First-principles data

r2SCAN run on SrNiPdGa₂ (I4̄m2, No. 119) finished: nearest neighbours (Ni–Ga) = 2.45 Å, nearest neighbours (Pd–Ga) = 2.45 Å, nearest neighbours (Sr–Ga) = 3.36 Å
r2SCAN+rVV10 run on Rb₂PbHg₂Se₄ (C2/m, No. 12) finished: nearest neighbours (Hg–Se) = 2.58 Å, nearest neighbours (Pb–Se) = 3.09 Å, nearest neighbours (Rb–Se) = 3.53 Å
r2SCAN run on Ti₂C (dititanium carbide) (P3̄m1, No. 164) finished: nearest neighbours (Ti–C) = 2.11 Å
r2SCAN run on Cu₃VTe₂Se₂ (Cmm2, No. 35) finished: nearest neighbours (V–Se) = 2.34 Å, nearest neighbours (Cu–Se) = 2.40 Å, nearest neighbours (Cu–Te) = 2.55 Å
r2SCAN+rVV10 run on PdSnSe₄ (C2/m, No. 12) finished: nearest neighbours (Pd–Se) = 2.53 Å, nearest neighbours (Sn–Se) = 2.68 Å
r2SCAN run on Cs2AgNbO4 (I-4) finished: nearest neighbours (Nb–O) = 1.86 Å, nearest neighbours (Ag–O) = 2.33 Å, nearest neighbours (Cs–O) = 2.95 Å
r2SCAN run on NbPd₅ (Cmmm, No. 65) finished: nearest neighbours (Nb–Pd) = 2.72 Å, nearest neighbours (Pd–Pd) = 2.72 Å
r2SCAN+U run on NiRhO₄ (I4₁md, No. 109) finished: nearest neighbours (Ni–O) = 1.89 Å, nearest neighbours (Rh–O) = 1.90 Å